First-principles data

crystal & symmetry & functional & remark & magnetic moment per formula unit [μB] \\
\hline
LuCoC$_{2}$ & Amm2, no. 38 & r²SCANh & - & 0.00 \\
LiMoO$_{2}$(PO$_{4}$) & P1, no. 1 & r²SCAN & - & 0.00 \\
ZrVAg$_{2}$Ga$_{4}$ & P4mm, no. 99 & r²SCAN & another spin order may be lower & 2.07 \\
MnP-type IrSi & Pnma & r²SCAN & - & 0.00 \\
Cs2AgFeBr6 & P-3m1 & r²SCAN+rVV10 & - & 0.00 \\
Mn$_{2}$Si$_{4}$O$_{11}$ & P$\bar{1}$, no. 2 & r²SCAN+U & - & 0.00 \\
TiTa$_{2}$W & Fm$\bar{3}$m, no. 225 & r²SCAN+rVV10 & the magnetic order is undecided & 0.00 \\
Sb$_{3}$AsS$_{6}$ & Pmc2$_{1}$, no. 26 & r²SCAN+rVV10 & - & 0.00 \\
CaC$_{2}$ & Cmc2$_{1}$, no. 36 & r²SCAN & - & 0.00 \\
Ti4CrN5 & R-3m & r²SCAN & another spin order may be lower & 2.42 \\
Zn$_{2}$HfGeO$_{6}$ & Pna2$_{1}$, no. 33 & r²SCAN & - & 0.00 \\
Zr$_{3}$Cu$_{4}$Si$_{4}$ & Immm, no. 71 & r²SCAN & - & 0.00 \\
CuFeSn$_{2}$O$_{6}$ & R3, no. 146 & GGA-PBE & another spin order may be lower & 5.01 \\
MgBe$_{4}$O$_{5}$ & P2$_{1}$, no. 4 & r²SCAN & - & 0.00 \\
Ti2TaAl2C2 & R-3m & r²SCAN & - & 0.00 \\
HfZr$_{3}$Mn$_{4}$Fe$_{16}$ & P$\bar{4}$3m, no. 215 & r²SCAN & - & 47.82 \\